Simulation summary

* TiV₆Mo₅ in No. 65, (010) face, 12.9 Å film: r²SCAN+SOC density of states within about 0.2 eV of the Fermi energy 1.106 states/eV per atom
* Hf₄AlC₂Te in No. 187: r²SCAN density of states within about 0.2 eV of the Fermi energy 0.187 states/eV per atom
* Pt2Cu5 in C2/c, (001) surface, 13.6 Å film: PBEsol density of states within about 0.2 eV of the Fermi energy 0.419 states/eV per atom
* HfPdIn in P63/mmc: r²SCAN density of states within about 0.2 eV of the Fermi energy 0.494 states/eV per atom, intraband plasma frequency ωp (isotropic average) 5.419 eV, bare in-plane plasma frequency ωp,ab 3.570 eV, bare c-axis plasma frequency ωp,c 7.913 eV, bulk resistivity × MFP, directional mean 11.14 10⁻¹⁶ Ω m², ab-plane ρ × λ 24.08 10⁻¹⁶ Ω m²
* cobalt monosilicide in No. 62, -0.5% uniaxial strain along [010]: OFR2 density of states within about 0.2 eV of the Fermi energy 0.535 states/eV per atom, total energy per atom referenced to zero strain 0.199 meV atom⁻¹, uniaxial stress (tension positive) -0.702 GPa
* V2S3Te in P3m1: OFR2 density of states within about 0.2 eV of the Fermi energy 0.570 states/eV per atom, spin polarisation in the vicinity of the Fermi level 78.58 %, largest local spin magnetic moment μ_spin 1.249 μB
* Fe₂Ni₂Al in No. 166: LDA density of states within about 0.2 eV of the Fermi energy 1.127 states/eV per atom, spin polarisation in the vicinity of the Fermi level -55.62 %, largest local spin magnetic moment μ_spin 2.308 μB
* RuCoNiAl, slab model of the (100) surface, about 7 Å thick: vdW-DF-C09 density of states within about 0.2 eV of the Fermi energy 1.352 states/eV per atom, spin polarisation in the vicinity of the Fermi level -32.91 %, largest local spin magnetic moment μ_spin 1.336 μB
* TaRhRuCu in F-43m: WC density of states within about 0.2 eV of the Fermi energy 1.083 states/eV per atom, Fermi velocity averaged over the Fermi surface 2.697 10⁵ m/s
* ZnCuSb₂ in No. 38: r²SCAN density of states within about 0.2 eV of the Fermi energy 0.294 states/eV per atom, Fermi velocity averaged over the Fermi surface 10.61 10⁵ m/s, intraband plasma frequency ωp (isotropic average) 6.887 eV, bulk resistivity × MFP, directional mean 12.80 10⁻¹⁶ Ω m²
* AlB2-type scandium diboride, -1.5% uniaxial strain along [0001]: PBEsol density of states within about 0.2 eV of the Fermi energy 0.299 states/eV per atom, Fermi velocity averaged over the Fermi surface 6.140 10⁵ m/s, total energy per atom referenced to zero strain 2.702 meV atom⁻¹, uniaxial stress (tension positive) -5.649 GPa
* Sc₃Pd₂Ag in No. 123: LDA density of states within about 0.2 eV of the Fermi energy 0.781 states/eV per atom
* Ta5W4Cu in P4/mmm, (110) surface, 9.1 Å film: r²SCAN density of states within about 0.2 eV of the Fermi energy 0.813 states/eV per atom
* CrPt in No. 51: LDA (remark: not the ground state; doubtful) density of states within about 0.2 eV of the Fermi energy 0.921 states/eV per atom, Fermi velocity averaged over the Fermi surface 2.806 10⁵ m/s
* TiSi2-type titanium digermanide, +1% biaxial strain in the (001) plane, other dimensions held: PBEsol density of states within about 0.2 eV of the Fermi energy 0.361 states/eV per atom, total energy per atom referenced to zero strain 2.488 meV atom⁻¹, average of the two in-plane principal stresses (tension taken as positive) 2.550 GPa
* SrCuSi in No. 187: PBEsol density of states within about 0.2 eV of the Fermi energy 0.569 states/eV per atom, Fermi velocity averaged over the Fermi surface 5.082 10⁵ m/s, intraband plasma frequency ωp (isotropic average) 4.911 eV, bare in-plane plasma frequency ωp,ab 5.883 eV, bare c-axis plasma frequency ωp,c 1.773 eV, bulk resistivity × MFP, directional mean 14.04 10⁻¹⁶ Ω m²
* HfNi₃Ge₂ in No. 194, (101̄0) face, 7.0 Å film: PBEsol density of states within about 0.2 eV of the Fermi energy 0.651 states/eV per atom
* ZrSeTe in P-3m1: OFR2 density of states within about 0.2 eV of the Fermi energy 0.167 states/eV per atom
* TiAu₂ in No. 139, +1.2% biaxial strain in the (100) plane: HSE06 density of states within about 0.2 eV of the Fermi energy 0.306 states/eV per atom, spin polarisation in the vicinity of the Fermi level 33.07 %, largest local spin magnetic moment μ_spin 0.724 μB, total energy per atom referenced to zero strain 0.382 meV atom⁻¹, average of the two in-plane principal stresses (tension taken as positive) 0.647 GPa
* SrRh₂ in No. 194, (101̄0) face, 4.7 Å film: LDA density of states within about 0.2 eV of the Fermi energy 1.293 states/eV per atom
* hexagonal close-packed aluminium, +2.4% shear strain between [1-100] and [0001]: LDA density of states within about 0.2 eV of the Fermi energy 0.407 states/eV per atom, Fermi velocity averaged over the Fermi surface 14.72 10⁵ m/s, total energy per atom referenced to zero strain 1.368 meV atom⁻¹, shear stress 0.732 GPa
* Cu₂NiSn in No. 123, -3% uniaxial strain along [110]: PBEsol density of states within about 0.2 eV of the Fermi energy 0.420 states/eV per atom, Fermi velocity averaged over the Fermi surface 7.300 10⁵ m/s, uniaxial stress (tension positive) -6.517 GPa
* CuNiSb2 in P-3m1: HSE06 density of states within about 0.2 eV of the Fermi energy 0.303 states/eV per atom, Fermi velocity averaged over the Fermi surface 8.665 10⁵ m/s
* SrIrNi in No. 74: vdW-DF3-opt1 density of states within about 0.2 eV of the Fermi energy 0.739 states/eV per atom